Simulation summary

Formula  Space group  Functional  Result
Ca4BiSbO  I4mm  r²SCAN+rVV10  constant-volume heat capacity (Cv, 50 K) 55.3 J/(mol K); constant-volume heat capacity (Cv, 100 K) 111.3 J/(mol K); constant-volume heat capacity (Cv, 200 K) 151.2 J/(mol K); constant-volume heat capacity (Cv, 298 K) 163.1 J/(mol K); constant-volume heat capacity (Cv, 600 K) 171.5 J/(mol K); constant-volume heat capacity (Cv, 1000 K) 173.6 J/(mol K)
Rh8PdPt2  C2/m  DFT (r2SCAN)  energy above the hull (EAH) 32 meV/atom; atomization energy per atom 5.35 eV/atom; density of states at the Fermi level 1.46 per eV per atom; bare Sommerfeld coefficient 37.8 mJ/(mol K²); crystallographic density Dx 14.13 g/cc; E_form (SOC) 0.011 eV/atom